According to r²SCAN+rVV10, AlNb2N (P63/mmc) has a volume of the conventional unit cell (8 atoms) of 112.4 Å³.
At the DFT (r2SCAN) level, PtNiSi2 (Pmn21) shows a volume of the unit cell of 108.7 Å³ and a number of atoms in the cell of 8.
At the DFT (PBEsol) level, Pd2La2O5 (P42/m) shows a unit-cell volume of 246.7 Å³, a number of atoms in the cell of 18 and a volume per atom of 13.70 Å³.
At the r²SCAN+rVV10 level, GaBr2F (Pnna) shows a unit cell volume (Z = 4) of 454.7 Å³ and a volume per atom of 28.42 Å³.
At the DFT (r2SCAN) level, Sc2PdBaO6 (P21/c) shows a cell volume V (Z = 8) of 1096 Å³.
At the r²SCAN+rVV10 level, AgTlKCl4 (Cmcm) shows a unit cell volume (Z = 4) of 773.4 Å³.
According to DFT (r2SCAN), In5SnSb2AsTe (P1) has a unit cell volume (10 atoms) of 343.2 Å³.
At the DFT (PBEsol) level, MnSi (F-43m) shows a unit cell volume (8 atoms) of 150.5 Å³ and a volume per atom of 18.81 Å³.
According to r²SCAN+rVV10, YSb3S6 (P21/m) has a volume of the conventional unit cell (20 atoms) of 488.0 Å³.
According to DFT (r2SCAN), MnPdPtIn (I-4m2) has a conventional cell volume (Z = 2) of 130.1 Å³ and a volume per atom of 16.26 Å³.
According to DFT (r2SCAN), UCs2O4 (I4/mmm) has a volume of the conventional unit cell of 289.8 Å³ and a number of atoms in the cell of 14.
At the DFT (r2SCAN) level, NiCo2La6 (P-31m) shows a cell volume V of 286.4 Å³, a number of formula units Z of 1 and a volume per atom of 31.82 Å³.